Calculated properties

| Compound | Space group | Functional | Result |
|---|---|---|---|
| Cd2OS | Cmc21 | HSE06+SOC | intrinsic carrier concentration at 600 K 1.2e+15 per cm³; intrinsic carrier concentration at 900 K 7.3e+16 per cm³ |
| Cu3VO4 | I-42m | HSE06+SOC | intrinsic carrier concentration at 900 K 7.1e+15 per cm³ |
| SrCu2GeSe4 | Ama2 | HSE06+SOC | intrinsic carrier concentration at 900 K 4e+15 per cm³ |